DFT results

compound, symmetry, functional, result
thortveitite-type In2Ge2O7, C2/m, r²SCAN+D3(BJ), unit cell volume (22 atoms) 287.1 Å³
K4PCl, R-3m, PET-OMAD-S (machine-learned potential), "unit cell volume (hexagonal axes, Z = 3) 674.1 Å³"